Calculations on ZrMg₆S₈ (space group No. 225) with r²SCAN shifted to the HSE06 gap yield an onset of direct absorption at 10 per μm of 3.32 eV, a direct absorption at 589 nm of 0.00 per μm and an efficiency of an ideal solar cell 0.5 μm thick by direct absorption of 3.9 %.